Calculated properties

ordered Cd₀.₅Zn₀.₅Se [Pmn2₁, No. 31], In replacing Cd (InCd) / hybrid DFT (HSE06) / E(+/0) - E_VBM: 1.83 eV / E_CBM - E(+/0): 0.02 eV
Ca₄NiO₆ [R-3c, No. 167], Li replacing Ca (LiCa), site 6a at 0 0 0.25 / r²SCAN with HSE06 band edges / E(+/0) - E_VBM: 0.72 eV / E_CBM - E(+/0): 2.32 eV / E(0/-) - E_VBM: 0.77 eV / E_CBM - E(0/-): 2.27 eV
S₅Th₂ [Pbcn, No. 60], O replacing S (OS), site 4c at 0 0.75 0.25 / r²SCAN with HSE06 band edges / E(0/2-) - E_VBM: 2.26 eV / E_CBM - E(0/2-): 0.47 eV / E(2-/4-) - E_VBM: 2.39 eV / E_CBM - E(2-/4-): 0.35 eV
As₆O₂₄SrZr₄ [R-3, No. 148], N replacing O (NO), site 18f at 0.01 0.18 0.09 / r²SCAN with HSE06 band edges / E(+/0) - E_VBM: 1.57 eV / E_CBM - E(+/0): 4.83 eV / E(0/-) - E_VBM: 2.80 eV / E_CBM - E(0/-): 3.60 eV